Computed values

Calculations on RuNi2Al3 (P4/mmm) with DFT (r2SCAN) yield a lowest zone-center optical phonon frequency (negative if imaginary) of 136.2 cm^-1, a directionally averaged linear coefficient of thermal expansion (CTE) at 300 K of 9.322 10⁻⁶/K, a CTE perpendicular to c at 300 K of 9.211 10⁻⁶/K, a CTE ∥ c at 300 K of 9.545 10⁻⁶/K, a Grüneisen parameter at 300 K of 1.745 and a Cp (300 K) of 135.42 J/(mol K).